DFT results

rVV10 predicts that C2HCl5 in No. 62 has a hole mass (harmonic mean over directions) of 3.122 m_e.